Simulation summary

We ran WC on L12 CrPt3 (Pm-3m) and found that its net magnetic moment is 2.75 μB/formula unit.
We ran HSE06+D3 on Zn2P2SeS5 (C2/m) and found that its magnetic moment per formula unit is 0.00 μB.
When Ti₄HfTe₁₀ (C2/m) is calculated with r2SCAN+rVV10, the magnetic moment is 0.00 μB/formula unit.
We ran DFT (r2SCAN) on Mn₃Mo₃B₄ (Amm2) (remark: the magnetic order is undecided) and found that its net magnetic moment is 0.00 μB per formula unit.
When Ti₈CN₄ (P-4m2) is calculated with DFT (r2SCAN), the magnetic moment per formula unit is 0.00 μB.
We ran DFT (r2SCAN) on orthorhombic CrB and found that its net magnetic moment is 0.00 μB/formula unit.
When MnTlNa₄O₄ (Pmn2₁) is calculated with PBE+U (remark: another spin order may be lower), the net magnetic moment is 4.0 μB per formula unit.
We ran PW91 on In₈CuZnMn₂ (P422) and found that its net magnetic moment is 0.11 μB/formula unit.
When Sn₅Ni₆Nb₄ (I-4) is calculated with DFT (PBE), the magnetic moment per formula unit is 0.00 μB.
We ran hybrid DFT (HSE06) on TiPbTl₂O₄ (Pmn2₁) and found that its magnetic moment is 0.00 μB per formula unit.
When iseite (Mo₃Mn₂O₈) is calculated with SCAN, the total spin moment per formula unit is 0.00 μB.
We ran hybrid DFT (HSE06) on Th₂Bi₂O₆Se (I4/mmm) and found that its total spin moment per formula unit is 0.00 μB.
We ran DFT (r2SCAN) on Cu3Ta7O19 (P63/m) and found that its magnetic moment is 0.00 μB per formula unit.
When BiFeSrPbO₆ (F-43m) is calculated with WC (remark: not the ground state), the magnetic moment per formula unit is 2.93 μB.
When InSc₃O (P6₃/mmc) is calculated with DFT (r2SCAN) (remark: the magnetic order is undecided), the magnetic moment is 0.47 μB/formula unit.
We ran vdW-DF2 on EuSe₂ (I4/mcm) and found that its net moment is 6.95 μB/formula unit.